ThH2Br2 (R-3m, No. 166)
functional: PBEsol's bands and phonons, by Fröhlich's formula
Fröhlich coupling constant α of the more strongly coupled carrier: 2.4